Computed values

According to DFT-r2SCAN, rhombohedral ZnBeSe$_2$ (space group R3m, no. 160) has an elastic constant (C11) of 126 GPa, an elastic constant (C12) of 43.5 GPa, an elastic constant (C13) of 37.8 GPa, an elastic constant (C33) of 149 GPa, an elastic constant (C44) of 35.1 GPa and an elastic constant (C14) of -11.2 GPa.
At the r2SCAN+rVV10 with HSE06 band edges level, the P4/nmm LaOF(100)/Imma BaPbO$_3$(001) heterojunction shows a valence offset (film less substrate) of 0.31 eV and a conduction offset (film less substrate) of 6.19 eV.
At the DFT-r2SCAN level, orthorhombic Pd$_3$Ag (space group Cmmm, no. 65) shows an absorption of a small sphere in water (400 to 700 nm) of 20 μm²/μm³ and an absorption of a small sphere in water (700 to 1350 nm) of 4.1 μm²/μm³.
According to r2SCAN+U, NaNiIrF6 (space group P-31c) has an electron mass (in the ab plane) of 3.6 m_e and an electron mass (along c) of 4.0 m_e.